Simulation summary

r2SCAN meta-GGA predicts that K2PbO3 (Cmc2_1) has a volume of the unit cell (24 atoms) of 444.7 Å³ and a volume per atom of 18.53 Å³. DFT (PBEsol) predicts that Ba3SnHf2O9 (P4/mmm) has a volume of the unit cell (15 atoms) of 213.8 Å³ and a volume per atom of 14.25 Å³. r2SCAN meta-GGA gives MgGa2SiP4 (I-42m) a volume of the unit cell (16 atoms) of 329.0 Å³. PET-MAD-S 1.6 (machine-learned potential) gives Ga3AlP2N2 (P3m1) a volume of the unit cell (8 atoms) of 124.7 Å³. HISS gives WPt (Pmma) a volume of the unit cell of 59.85 Å³, a number of formula units Z of 2 and a volume per atom of 14.96 Å³. DFT (PBE) predicts that BaGeO2S (P4/mmm) has a volume of the unit cell of 81.95 Å³ and a number of atoms in the cell of 5. PET-MAD-S 1.6 (machine-learned potential) predicts that PbCd2SnS4 (Pmmm) has a volume of the unit cell (8 atoms) of 184.1 Å³ and a volume per atom of 23.01 Å³. MS1 predicts that NaCuTiF6 (P312) has a volume of the unit cell (Z = 1) of 111.5 Å³. PET-OMAD-S+D3(BJ) (machine-learned potential) predicts that In4GaN5 (Imm2) has a volume of the unit cell of 287.0 Å³, a number of formula units Z of 2 and a volume per atom of 14.35 Å³. r²SCAN-L predicts that KBrF2 (R-3m) has a volume of the unit cell (hexagonal axes) of 284.8 Å³ and a number of formula units Z of 3. r2SCAN meta-GGA predicts that Mg2Ti3Pd17Au6 (P-1) has a volume of the unit cell of 868.0 Å³ and a number of atoms in the cell of 56. r²SCAN+D3(BJ) gives InGeTe3 (R-3) a volume of the unit cell (hexagonal axes, 30 atoms) of 955.7 Å³. SevenNet-l3i5 (machine-learned potential) predicts that Ga4P3Sb (Cm) has a volume of the unit cell of 364.3 Å³ and a number of atoms in the cell of 16. AM05 gives Mg3Sc2Ru (P4/mmm) a volume of the unit cell of 123.4 Å³ and a number of formula units Z of 1. r2SCAN meta-GGA gives TaCoCu (Imma) a volume of the unit cell (Z = 4) of 154.1 Å³. r²SCAN+U gives Li6Co2O7 (P-1) a volume of the unit cell of 126.4 Å³, a number of atoms in the cell of 15 and a volume per atom of 8.430 Å³. r²SCAN+SOC gives Zr6N6Te2S (P-31m) a volume of the unit cell of 241.8 Å³ and a number of formula units Z of 1. SevenNet-0 (machine-learned potential) predicts that Mn3VIn2B4 (Cm) has a volume of the unit cell (Z = 2) of 215.7 Å³ and a volume per atom of 10.79 Å³. SCAN predicts that IrRh (R-3m) has a volume of the unit cell (hexagonal axes, Z = 3) of 81.02 Å³ and a volume per atom of 13.50 Å³. r2SCAN meta-GGA gives K2Ni3Te4 (Fmmm) a volume of the unit cell (Z = 4) of 1012 Å³ and a volume per atom of 28.12 Å³. r²SCAN+SOC predicts that RhPt2Al4 (R-3m) has a volume of the unit cell (hexagonal axes, 21 atoms) of 315.9 Å³. r2SCAN meta-GGA predicts that In5PAs4 (R-3m) has a volume of the unit cell (hexagonal axes) of 675.8 Å³ and a number of formula units Z of 3. r²SCAN+rVV10 gives Mg3SbP (R3m) a volume of the unit cell (hexagonal axes, 15 atoms) of 379.8 Å³ and a volume per atom of 25.32 Å³. HSE06 hybrid DFT predicts that Cd3SnSe4 (I-42m) has a volume of the unit cell (Z = 2) of 499.4 Å³. r2SCAN meta-GGA predicts that Sc2ZnIn5 (Amm2) has a volume of the unit cell (16 atoms) of 346.7 Å³. r2SCAN meta-GGA predicts that Co2Fe4TeSe5 (Pmm2) has a volume of the unit cell (12 atoms) of 273.0 Å³. DFT (PBEsol) gives Ca2Ni2Ga3 (C2/m) a volume of the unit cell (Z = 2) of 249.5 Å³. PET-OMat-S (machine-learned potential) predicts that Mg2ZrAu (I4/mmm) has a volume of the unit cell (Z = 4) of 324.7 Å³. AM05 gives AuCu4 (I4/m) a volume of the unit cell of 125.2 Å³ and a number of formula units Z of 2. r²SCAN+D4 gives BP4S3Br3 (P21/m) a volume of the unit cell (22 atoms) of 563.4 Å³. r2SCAN meta-GGA gives In5C3 (P2) a volume of the unit cell of 1336 Å³, a number of atoms in the cell of 64 and a volume per atom of 20.87 Å³. HSE06 hybrid DFT gives YRh2Si2 (I4/mmm) a volume of the unit cell of 161.0 Å³, a number of atoms in the cell of 10 and a volume per atom of 16.10 Å³.